Computed values

With DFT-r2SCAN, we obtain for ZrP2O7 (Pa-3) a unit cell volume of 607.6 Å³, a number of formula units Z of 4 and a volume per atom of 15.19 Å³.
Calculations on Ti8W (No. 139) with DFT-r2SCAN yield a volume of the unit cell of 306.6 Å³ and a number of formula units Z of 2.
Calculations on WBeB (No. 187) with DFT-r2SCAN yield a unit cell volume of 27.69 Å³ and a number of atoms in the cell of 3.
With DFT-r2SCAN, we obtain for Pt3Tl2 (No. 194) a cell volume (Z = 4) of 393.0 Å³ and a volume per atom of 19.65 Å³.
Calculations on HfZrSi2S8 (No. 119) with MACE-MPA-0 (machine-learned potential) yield a conventional cell volume of 514.2 Å³, a number of formula units Z of 2 and a volume per atom of 21.42 Å³.
With DFT (LDA), we obtain for zinc-blende SiGe (F-43m) a unit cell volume of 164.7 Å³ and a number of formula units Z of 4.
Calculations on La2CuSe (No. 63) with r2SCAN+rVV10 yield a unit cell volume (16 atoms) of 432.0 Å³.
With r2SCAN+rVV10, we obtain for Mn2VTe5 (Cc) a conventional cell volume of 4157 Å³ and a number of formula units Z of 20.
Calculations on Be8PbSi8Sb15 (No. 5) with DFT-PBEsol yield a unit cell volume (Z = 2) of 1550 Å³.
Calculations on ordered AgAuTe0.5Se0.5 (No. 35) with vdW-DF3-opt1 yield a unit cell volume of 298.2 Å³ and a number of atoms in the cell of 12.
With DFT-PBEsol, we obtain for TiWN2 (P-6m2) a cell volume of 38.61 Å³ and a number of formula units Z of 1.
With DFT-r2SCAN, we obtain for Li2Tl (P6/mmm) a conventional cell volume of 57.12 Å³ and a number of atoms in the cell of 3.
Calculations on CuAuBe4 (No. 216) with DFT-r2SCAN yield a volume of the unit cell (24 atoms) of 235.2 Å³ and a volume per atom of 9.800 Å³.
With DFT-PBEsol, we obtain for ZnAl2Te4 (P-42m) a unit cell volume (7 atoms) of 208.2 Å³ and a volume per atom of 29.75 Å³.
Calculations on TmAu3 (No. 59) with vdW-DF-cx yield a volume of the unit cell (8 atoms) of 149.9 Å³ and a volume per atom of 18.74 Å³.
Calculations on Lu4CoCl5 (No. 12) with r2SCAN+rVV10 yield a cell volume V (Z = 2) of 485.4 Å³.
Calculations on ordered Cd0.8Hg0.2Se0.2Te0.8 (No. 160) with DFT-r2SCAN yield a unit cell volume (hexagonal axes, 30 atoms) of 1019 Å³ and a volume per atom of 33.97 Å³.
Calculations on Ta5MoC6 (No. 65) with WC yield a cell volume of 261.4 Å³, a number of atoms in the cell of 24 and a volume per atom of 10.89 Å³.
Calculations on K(H2)(SH) (No. 26) with r2SCAN+rVV10 yield a cell volume (Z = 2) of 193.3 Å³.
Calculations on CaNi5Si2 (No. 71) with DFT-r2SCAN yield a volume of the conventional unit cell of 211.7 Å³ and a number of atoms in the cell of 16.
With DFT-r2SCAN, we obtain for CaMgSb2 (No. 139) a cell volume V of 446.1 Å³ and a number of atoms in the cell of 16.
Calculations on FeGaAl (P42/mmc) with DFT-r2SCAN (remark: not the ground state) yield a unit cell volume of 92.01 Å³ and a number of atoms in the cell of 6.
Calculations on Zr4RuCu (No. 65) with PET-OMAD-S (machine-learned potential) yield a cell volume (12 atoms) of 223.2 Å³.
Calculations on C7H4I2O (No. 4) with rVV10 yield a cell volume (28 atoms) of 410.4 Å³ and a volume per atom of 14.66 Å³.
With r2SCAN+U, we obtain for LaWBO6 (No. 4) a unit cell volume of 230.8 Å³, a number of atoms in the cell of 18 and a volume per atom of 12.82 Å³.
Calculations on rock-salt LaAs with revPBE yield a cell volume of 244.4 Å³, a number of atoms in the cell of 8 and a volume per atom of 30.55 Å³.
With DFT (LDA), we obtain for K2H2S (No. 15) a conventional cell volume (Z = 4) of 369.2 Å³.
With DFT-PBE, we obtain for MgPtSi (Pnma) a unit cell volume (12 atoms) of 196.0 Å³.
With DFT-r2SCAN, we obtain for Sc2Mn5 (P1) a volume of the unit cell of 355.3 Å³, a number of atoms in the cell of 21 and a volume per atom of 16.92 Å³.
Calculations on V2AlN (No. 194) with DFT-PBEsol yield a unit cell volume (8 atoms) of 91.28 Å³.
Calculations on LiSc4AgZn2 (No. 12) with MACE-MPA-0 (machine-learned potential) yield a volume of the conventional unit cell (Z = 2) of 312.5 Å³.
With PET-MAD-S 1.6 (machine-learned potential), we obtain for NbGaBr6 (No. 148) a volume of the unit cell (hexagonal axes, Z = 3) of 755.4 Å³.